Q: What does HSE06 give for the H_i defect in TaMg2N3 (C2/m)?
A: The ε(0/+) − E_v is 2.13 eV and the donor ionization energy (0/+) is 0.00 eV.

Task: estimate the DD-RSH-CAM result for S vacancy in KCuS (Pnma) (remark: further charges may be stable).
Answer: ε(0/+) − E_v 1.74 eV and donor ionization energy (0/+) 2.91 eV

Q: What does DD-RSH-CAM give for the Va_Se defect in Ga2Ag2Se3S (C2) (4c lattice site at (0.24, 0.24, 0.27) in reduced coordinates)?
A: The ε(0/2+) − E_v is 0.98 eV, the E_c − ε(0/2+) is 1.12 eV, the acceptor ionization energy (-/0) is 1.67 eV, the E_c − ε(-/0) is 0.44 eV, the ε(2-/-) − E_v is 2.01 eV and the E_c − ε(2-/-) is 0.09 eV.

Task: estimate the HSE06 result for the Ge_As defect in Al2K3As3 (P2_1/m) (crystallographic site 2e, x/a = 0.31, y/b = 0.25, z/c = 0.47).
Answer: ε(0/+) − E_v 0.40 eV, donor ionization energy (0/+) 1.69 eV, acceptor ionization energy (-/0) 0.46 eV and E_c − ε(-/0) 1.63 eV

Q: What does r²SCAN+rVV10 with HSE06 band edges give for the Pr_Th defect in ThK2SeS2 (C2/m) (remark: 4f levels left out)?
A: The acceptor ionization energy (-/0) is 0.90 eV and the E_c − ε(-/0) is 2.76 eV.

Task: estimate the DD-RSH-CAM result for Li on Ca's site in Ca3(BO3)2 (R-3c) (remark: further charges may be stable).
Answer: acceptor ionization energy (-/0) 2.25 eV and E_c − ε(-/0) 6.54 eV

Q: What does r²SCAN with HSE06 band edges give for the Bi_Nd defect in Bi2NdO4I (P4/mmm) (remark: further charges may be stable; 4f levels left out)?
A: The ε(+/2+) − E_v is 0.22 eV, the E_c − ε(+/2+) is 1.82 eV, the ε(0/+) − E_v is 0.24 eV and the donor ionization energy (0/+) is 1.80 eV.

Q: What does r²SCAN with HSE06 band edges give for the Re_C defect in 4H-SiC (P6_3mc) (site at 0 0 0.19, multiplicity 2, Wyckoff letter a) (remark: further charges may be stable)?
A: The acceptor ionization energy (-/0) is 2.54 eV and the E_c − ε(-/0) is 0.60 eV.

Task: estimate the PBE0 result for Ti on Al's site next to Y on Al's site in wurtzite AlN (P63mc).
Answer: ε(0/+) − E_v 3.92 eV and acceptor ionization energy (-/0) 5.25 eV

Q: What does r²SCAN with HSE06 band edges give for the Cl_O defect in ZrSiO4 (I4_1/amd)?
A: The ε(-/+) − E_v is 5.00 eV and the E_c − ε(-/+) is 1.45 eV.

Q: What does HSE06 give for V on W's site in Sr3W2O9 (C2/c)?
A: The ε(+/2+) − E_v is 0.71 eV, the E_c − ε(+/2+) is 3.59 eV, the ε(-/+) − E_v is 1.33 eV, the E_c − ε(-/+) is 2.97 eV, the ε(2-/-) − E_v is 3.33 eV and the E_c − ε(2-/-) is 0.96 eV.

Q: What does HSE06 give for the Se_i defect in K4GeSe4 (P-43n)?
A: The ε(+/2+) − E_v is 0.53 eV, the E_c − ε(+/2+) is 2.70 eV, the ε(0/+) − E_v is 0.67 eV, the donor ionization energy (0/+) is 2.57 eV, the ε(2-/0) − E_v is 3.10 eV and the E_c − ε(2-/0) is 0.13 eV.

Task: estimate the r²SCAN with HSE06 band edges result for the Va_Mo defect in Mo3Bi2O12 (P2_1/c) (crystallographic site 4e, x/a = 0.26, y/b = 0.13, z/c = 0.8).
Answer: ε(2-/-) − E_v 1.36 eV, E_c − ε(2-/-) 2.32 eV, ε(6-/2-) − E_v 2.54 eV and E_c − ε(6-/2-) 1.14 eV

Task: estimate the HSE06 result for the O_As defect in Be2Si2AsP3 (C2) (remark: further charges may be stable).
Answer: ε(-/+) − E_v 1.43 eV and E_c − ε(-/+) 0.25 eV

Task: estimate the HSE06 result for Zr on Ge's site in Ge4Se3S (P-1) (site 2i at 0.24 0.62 0.62) (remark: further charges may be stable).
Answer: ε(+/2+) − E_v 0.58 eV and E_c − ε(+/2+) 0.89 eV

Q: What does HSE06 give for the Mo_Tc defect in scheelite-type TcKO4 (remark: further charges may be stable)?
A: The ε(0/+) − E_v is 2.04 eV, the donor ionization energy (0/+) is 2.73 eV, the acceptor ionization energy (-/0) is 2.05 eV and the E_c − ε(-/0) is 2.72 eV.

Task: estimate the r²SCAN+rVV10 with HSE06 band edges result for the La_Ba defect in rock-salt BaTe (Fm-3m).
Answer: ε(0/+) − E_v 2.26 eV and donor ionization energy (0/+) 0.04 eV

Task: estimate the HSE06 result for the N_O defect in Ruddlesden–Popper Ti2Nd2O5S2 (Wyckoff position 8g (0, 0.5, 0.1)) (remark: 4f levels left out).
Answer: acceptor ionization energy (-/0) 0.00 eV and E_c − ε(-/0) 2.03 eV

Q: What does r²SCAN give for the (C_S–Nb_W) defect complex in 2H-WS2?
A: The ε(2-/-) − E_v is 0.89 eV.

Task: estimate the r²SCAN with HSE06 band edges result for the H_i defect in BeCd3S4 (P-43m).
Answer: ε(-/+) − E_v 2.12 eV and E_c − ε(-/+) 0.64 eV

Q: What does HSE06 give for the Al_In defect in amorphous In40O60 (site-averaged) (remark: this method failed its lab check; a learned potential made the glass)?
A: The ε(0/+) − E_v is 0.58 eV and the donor ionization energy (0/+) is 1.54 eV.

Task: estimate the r²SCAN with HSE06 band edges result for the Va_O defect in GaZn2AgO4 (I-42m) (remark: further charges may be stable).
Answer: ε(0/2+) − E_v 0.78 eV and E_c − ε(0/2+) 0.87 eV

Task: estimate the DD-RSH-CAM result for N on Te's site in Ag2CdSiTe2Se2 (C2).
Answer: acceptor ionization energy (-/0) 0.07 eV and E_c − ε(-/0) 1.53 eV

Task: estimate the HSE06 result for the N_O defect in Ti3ZrPb4O12 (I4mm) (Wyckoff 8d, x = 0.25, y = 0, z = 0.82).
Answer: ε(0/+) − E_v 0.66 eV, donor ionization energy (0/+) 2.67 eV, acceptor ionization energy (-/0) 0.69 eV and E_c − ε(-/0) 2.63 eV